First-principles data

hexagonal MnScSi [P6̄2m, hexagonal]; r²SCAN+rVV10; plasma frequency along a: 0.76 eV; plasma frequency along b: 0.76 eV; plasma frequency along c: 2.07 eV; highest plasma frequency of any direction: 2.07 eV; excess of the majority spin's squared plasma frequency over the minority's: 0 eV²
tetragonal Ba₂NbS₄ [I4/mmm, tetragonal]; r²SCAN; plasma frequency along a: 2.99 eV; plasma frequency along b: 2.99 eV; plasma frequency along c: 0.14 eV
tetragonal ordered In₀.₅Ga₀.₅ [P4/mmm, tetragonal]; r²SCAN+rVV10; plasma frequency along a: 11.17 eV; plasma frequency along b: 11.17 eV; plasma frequency along c: 10.88 eV; highest plasma frequency of any direction: 11.17 eV